r²SCAN predicts that Ag2SiS3 (P21/c) has a G-modulus of 14 GPa and an elastic modulus of 37 GPa.
r²SCAN gives Ti$_{8}$MnPd$_{3}$ (P4/mmm) a PDOS(E$_{F}$) of titanium 3d orbitals per eV per atom of Ti of 0.80, a PDOS(E$_{F}$) of manganese 3d orbitals per eV per atom of Mn of 1.28 and a PDOS(E$_{F}$) of palladium 4d orbitals per eV per atom of Pd of 0.20.
r²SCAN gives Y$_{3}$PtAl$_{3}$Si$_{2}$ (P$\bar{6}$2m) an average partial charge on yttrium by Bader partitioning of 1.57 e, an average partial charge on platinum by Bader partitioning of -3.85 e, an average partial charge on aluminum by Bader partitioning of 1.30 e and an average partial charge on silicon by Bader partitioning of -2.39 e.
HSE gives Pb$_{6}$UO$_{12}$ (R3) a computed smallest direct gap of 1.82 eV and a computed E$_{gap}$ with SO coupling of 1.74 eV.
r²SCAN predicts that Hf$_{2}$GeN$_{4}$ (Pbam) has a heat of formation of -1.1 eV per atom.
r2SCAN+U gives RbKNpBr6 (P-31c) a modulus of the potassium nuclear quadrupole coupling e²Qq/h of 1.04 MHz, a highest NQR transition frequency for K of 0.522 MHz, a Br-site V$_{zz}$ of 12.1 ×10²¹ V/m², an asymmetry parameter of the electric field gradient at Br of 0.30, a modulus of the bromine nuclear quadrupole coupling e²Qq/h of 90.2 MHz and a highest NQR transition frequency for Br of 45.8 MHz.
PBEsol+DMFT predicts that Ba2LaRuO6 (P-1) (at 4 GPa) (remark: not the ground state) has a maximum dynamically screened moment of a d shell in the paramagnetic state of 2.369 μB and a largest unscreened (instantaneous) d-shell local moment of 2.683 μB.
r²SCAN predicts that La$_{3}$Ni$_{2}$Sn$_{4}$ (C2/m) has an elastic stiffness C44 of 35.8 GPa, an elastic stiffness C55 of 17.2 GPa, an elastic stiffness C66 of 51.4 GPa, an elastic stiffness C15 of 5.6 GPa, an elastic stiffness C25 of 11.7 GPa and an elastic stiffness C35 of -9.0 GPa.
MACE-MPA-0 (machine-learned potential) predicts that NbNi$_{8}$ (I4/mmm) has an average volume per atom of 12 A^3/atom.
MACE-MPA-0 (machine-learned potential) predicts that MgAlInHfO6 (R3) has a shear modulus (VRH average) of 79.13 GPa, a Young's modulus E in the Hill approximation of 205.2 GPa, a C$_{11}$ of 303.7 GPa, a C$_{12}$ of 130.3 GPa, a C$_{13}$ of 96.97 GPa and a C$_{33}$ of 264.6 GPa.
HSE predicts that C$_{10}$H$_{15}$Br$_{2}$Cl$_{3}$O (P2$_{1}$) has a computed smallest direct gap of 5.32 eV and a computed E$_{gap}$ with SO coupling of 5.26 eV.
r2SCAN+rVV10 predicts that Ba$_{2}$GaSbS$_{5}$(011) (Pnma) (BaS-terminated, with SbS$_{2}$ beneath) has an isotropic part of the surface stress tensor (positive for tension) of 0.2 N/m.